Calculated properties

formula; symmetry; functional; result
RbK₂Bi; Fm3̄m, No. 225; r²SCAN+rVV10; volume 39.7 Å³/atom
MgCoRhAl; F-43m; r2SCAN; "nearest neighbours (Co–Al) 2.59 Å; nearest neighbours (Mg–Co) 2.59 Å; nearest neighbours (Mg–Rh) 2.59 Å"